Calculated properties

Compound	Theory	Remark	Result
WC(11$\bar{2}$0) on Nb$_{2}$O$_{5}$(100)	r²SCAN+rVV10	this method failed a lab check: work of separation	interfacial work of separation 2.33 J m⁻²
Ir$_{2}$Si(001) on AgGaS$_{2}$(110)	r²SCAN+rVV10	this method failed a lab check: work of separation	interfacial work of separation 1.62 J m⁻²
F-43m ZnSe(100) on I-4 ZnAl2Se4(100)	r²SCAN+rVV10	-	interfacial work of separation 1.68 J m⁻²; closest atomic contact across the interface 2.34 Å; interface dipole (ID) 0.391 eV
Fm-3m PbS(100) on Pnma SrHfO3(101), fit 2	r²SCAN+rVV10	-	interfacial work of separation 1.39 J m⁻²; closest atomic contact across the interface 2.62 Å; interface dipole (ID) 0.334 eV
Zn$_{2}$SnO$_{4}$(001) [spinel (100)] on MnO(100)	r²SCAN+rVV10	-	interfacial work of separation 2.14 J m⁻²; closest atomic contact across the interface 2.10 Å; interface dipole (ID) 0.67 eV
bcc W(110) on Gd$_{2}$O$_{3}$(110)	r²SCAN+rVV10	this method failed a lab check: work of separation	interfacial work of separation 1.65 J m⁻²
P4/nbm BaAl2Te4(100) on Fm-3m SrSe(100)	r²SCAN+rVV10	-	interfacial work of separation 0.25 J m⁻²; closest atomic contact across the interface 3.39 Å; interface dipole (ID) 0.44 eV
LaPd$_{3}$(110) on FeRh(110)	r²SCAN+rVV10	-	interfacial work of separation 3.60 J m⁻²; closest atomic contact across the interface 2.47 Å; contact potential difference Φ(LaPd$_{3}$) − Φ(FeRh) -0.65 eV
Zr$_{5}$Si$_{3}$(10$\bar{1}$0) on HgCdTe$_{2}$(100) [zincblende (110)]	r²SCAN+rVV10	this method failed a lab check: work of separation	interfacial work of separation 2.25 J m⁻²
LaS(100) on Tm$_{2}$O$_{3}$(110)	r²SCAN+rVV10	this method failed a lab check: work of separation	interfacial work of separation 0.96 J m⁻²
Fm-3m NaBr(100) on R-3m Sb2Te2Se(0001)	r²SCAN+rVV10	-	interfacial work of separation 0.196 J m⁻²; closest atomic contact across the interface 3.61 Å; interface dipole (ID) 0.00394 eV
Fm-3m CsF(100) on Fm-3m BaF2(110)	r²SCAN+rVV10	-	interfacial work of separation 0.574 J m⁻²; closest atomic contact across the interface 2.69 Å; interface dipole (ID) -0.306 eV
P42/mnm SnO2(110) on Pm-3m CsHgF3(110), fit 4	r²SCAN+rVV10	-	interfacial work of separation 1.46 J m⁻²; closest atomic contact across the interface 2.01 Å; interface dipole (ID) 0.656 eV
Fm-3m Al(110) on Pnma LaScO3(100)	r²SCAN+rVV10	this method failed a lab check: work of separation	interfacial work of separation 1.76 J m⁻²
MgO(100) on BaO$_{2}$(001)	r²SCAN+rVV10	-	interfacial work of separation 0.47 J m⁻²; closest atomic contact across the interface 2.44 Å; interface dipole (ID) 0.20 eV
cubic LaAlO$_{3}$(110) on AgBr(100)	r²SCAN+rVV10	-	interfacial work of separation 0.63 J m⁻²; closest atomic contact across the interface 2.25 Å; interface dipole (ID) -0.37 eV
R-3c TeO3(11-20) on F-43m InP(110)	r²SCAN+rVV10	-	interfacial work of separation 2.77 J m⁻²; closest atomic contact across the interface 1.57 Å; interface dipole (ID) 3.23 eV
Fm-3m NdSe(100) on Im-3m W(100)	r²SCAN+rVV10	-	interfacial work of separation 2.18 J m⁻²; closest atomic contact across the interface 2.61 Å; contact potential difference Φ(NdSe) − Φ(W) -1.91 eV
Al(100) on TaC(100)	r²SCAN+rVV10	-	interfacial work of separation 1.65 J m⁻²; closest atomic contact across the interface 2.30 Å; contact potential difference Φ(Al) − Φ(TaC) 0.70 eV
BaHBr(101) on ZnSe(110)	r²SCAN+rVV10	-	interfacial work of separation 0.448 J m⁻²; closest atomic contact across the interface 1.69 Å; interface dipole (ID) -0.971 eV
Sn(100)–TaN-terminated tungsten carbide-structured TaN(10$\bar{1}$1) interface	r²SCAN+rVV10	-	interfacial work of separation 2.01 J m⁻²; work of adhesion (limited to the metal's work of cohesion) 1.19 J m⁻²; contact angle (CA) 0 degrees; equilibrium interfacial distance d$_{0}$ 2.25 Å
K$_{2}$Se$_{3}$(010) on V$_{2}$MoO$_{8}$(010)	r²SCAN+rVV10	-	interfacial work of separation 0.73 J m⁻²; closest atomic contact across the interface 2.56 Å
Si(110) on K$_{2}$O(110), lattice match 3	r²SCAN+rVV10	-	interfacial work of separation 1.85 J m⁻²; closest atomic contact across the interface 1.66 Å; interface dipole (ID) 4.71 eV
NbTe$_{2}$(20$\bar{1}$) on Bi$_{2}$Te$_{3}$(0001)	r²SCAN+rVV10	this method failed a lab check: work of separation	interfacial work of separation 0.265 J m⁻²